Calculated properties

tetragonal LaMnPdGe2 (space group I-4m2) by r²SCAN -> elastic constant (C11) 174 GPa, elastic constant (C12) 53.7 GPa, elastic constant (C13) 73.5 GPa, elastic constant (C33) 149 GPa, elastic constant (C44) 60.1 GPa, elastic constant (C66) 47.6 GPa
orthorhombic K2OsO2Br2Cl2 (space group Fmmm) by GGA-PBEsol -> highest zone-centre vibration of the computed cell 917.6 cm⁻¹
orthorhombic Ta3Ge(1 3 1) slab (space group Cmcm) by r²SCAN -> work function 4.19 eV
tetragonal NdAg3As (space group P4/nmm) by r²SCAN -> energy of formation -0.54 eV per atom
monoclinic SrO2 (strontium peroxide) (space group C2/c) by r²SCAN -> elastic constant (C46) -8.1 GPa
monoclinic As2SeS2 (space group P21/c), at 300 K by r2SCAN+rVV10 -> median free path (heat carriers) 28 nm, median speed (heat carriers) 1.7 km/s, median lifetime (heat carriers) 14 ps
tetragonal Rb4BaF5 (space group I4/m) by r²SCAN -> root-mean-square Fermi velocity 3.76 10⁵ m/s, plasma frequency along a 0.75 eV, plasma frequency along b 0.75 eV, plasma frequency along c 2.05 eV
half-Heusler ErPdSb by r²SCAN (remark: without LO-TO splitting) -> top optical phonon 150 cm⁻¹